| Compound | Symmetry | Theory | Remark | Result |
|---|---|---|---|---|
| monoclinic Ba₃Zn₂NiO₆ | C2, No. 5 | DFT (r2SCAN) | another spin order may be lower | total magnetic moment per formula unit 2.00 μB |
| tetragonal hafnium nitride bromide (HfNBr) | P4/nmm, No. 129 | r2SCAN+rVV10 | - | net magnetic moment 0.00 μB per formula unit |
| cubic Ti₂Pt₆B | Fm3̄m, No. 225 | TM | another spin order may be lower | total spin moment 2.76 μB per formula unit |
| orthorhombic Ag₂CdGeS₄ | Pna2₁, No. 33 | DFT (r2SCAN) | - | magnetic moment 0.00 μB/formula unit |
| trigonal Pb₃HfTiMnO₉ | P3m1, No. 156 | DD-r2SCANH | another spin order may be lower | net magnetic moment 3.0 μB/formula unit |
| fluorite-type lanthanum dihydride | - | DFT (r2SCAN) | - | total spin moment per formula unit 0.00 μB |
| monoclinic NiFe₂Se₄ | C2/m, No. 12 | hybrid DFT (HSE06) | doubtful; other calculations of this phase find no net moment | magnetic moment per formula unit 4.87 μB |
| tetragonal Ti₂MnCu₂Cd₂ | I4/mmm, No. 139 | DFT (r2SCAN) | the magnetic order is undecided | magnetic moment 0.00 μB per formula unit |
| tetradymite (Bi₂Te₂S) | - | r2SCAN+rVV10 | - | net magnetic moment 0.00 μB per formula unit |
| FePtNi6 | P4/mmm | DFT (r2SCAN) | - | total spin moment per formula unit 7.93 μB |
| triclinic NdTcB₂O₈ | P1̄, No. 2 | r2SCAN+rVV10 | 4f moments left out | net magnetic moment 0.00 μB/formula unit |
| rhombohedral nickel monoxide (NiO) | R3̄m, No. 166 | LDA (VWN) | - | net magnetic moment 0.00 μB/formula unit |
| tetragonal thulium nickel borocarbide (TmNi₂B₂C) | I4/mmm, No. 139 | BEEF-vdW | 4f moments left out | total magnetic moment 0.00 μB per formula unit |
| monoclinic MnAl₂ | C2/c, No. 15 | DFT (r2SCAN) | - | magnetic moment 0.00 μB/formula unit |
| cubic dititanium carbide (Ti₂C) | Pn3̄m, No. 224 | DFT (r2SCAN) | - | net moment 0.00 μB/formula unit |
| orthorhombic MnFeSi₈ | Cmmm, No. 65 | HSE12 | another spin order may be lower | net moment per formula unit 2.55 μB |
| monoclinic Na₅Lu₆AuS₁₂ | C2, No. 5 | DFT (r2SCAN) | - | magnetic moment per formula unit 0.00 μB |
| rhombohedral Sc₃SbTe₂ | R3̄m, No. 166 | DFT (r2SCAN) | - | magnetic moment 0.00 μB/formula unit |
| trigonal CaZn₂Sb₂ | P3̄m1, No. 164 | DFT (r2SCAN) | - | magnetic moment 0.00 μB/formula unit |
| cubic Mn₈Hg₄B | Fd3̄m, No. 227 | DFT (PBE) | another spin order may be lower | total magnetic moment per formula unit 31.25 μB |
| rhombohedral ScAl(BO₃)₂ | R3̄, No. 148 | DFT (r2SCAN) | - | net magnetic moment 0.00 μB/formula unit |
| orthorhombic Ti₂FeIr₂PdZnGa | I2₁2₁2₁, No. 24 | vdW-DF2 | - | total magnetic moment 0.28 μB per formula unit |
| orthorhombic MnV₂O₅ | Cmcm, No. 63 | DFT (r2SCAN) | - | total magnetic moment 0.00 μB per formula unit |
| triclinic MoSb₁₄O₂₄ | P1, No. 1 | hybrid DFT (HSE06) | - | magnetic moment 0.00 μB/formula unit |